Simulation summary

NaLaFeO4 [I4mm] by r²SCAN+U → volume of the conventional unit cell (Z = 2) 175.0 Å³, volume per atom 12.50 Å³
tetragonal FeO3Sc [No. 99] by PBEsol (remark: not the ground state) → unit cell volume (Z = 1) 59.84 Å³
orthorhombic Al4GaP5 [No. 44] by PBE → volume of the conventional unit cell 417.7 Å³, number of atoms in the cell 20
orthorhombic Si2Y [No. 70] by PBEsol → cell volume 449.1 Å³, number of atoms in the cell 24
Ca4Te3S [Pm-3m] by PET-OMAD-S (machine-learned potential) → unit cell volume (8 atoms) 232.5 Å³
monoclinic K2O5Si2 [No. 9] by optB86b-vdW → unit-cell volume (108 atoms) 1639 Å³
tetragonal BiGeTh [No. 139] by r²SCAN+rVV10 → unit cell volume 333.5 Å³, number of atoms in the cell 12
SrLaCu2Al12 [I4/mmm] by PBEsol → unit cell volume (Z = 2) 609.8 Å³, volume per atom 19.06 Å³
hexagonal In5PdY3 [No. 189] by MACE-MPA-0 (machine-learned potential) → unit cell volume (Z = 1) 221.2 Å³, volume per atom 24.58 Å³
Y5Zn2Bi [I4/mcm] by r2SCAN → unit cell volume 859.2 Å³, number of formula units Z 4, volume per atom 26.85 Å³
orthorhombic GaNi2Sc7 [No. 59] by r2SCAN → conventional cell volume (Z = 8) 1593 Å³
tetragonal AlCuSc4Te8 [No. 111] by PBEsol → unit cell volume 467.0 Å³, number of atoms in the cell 14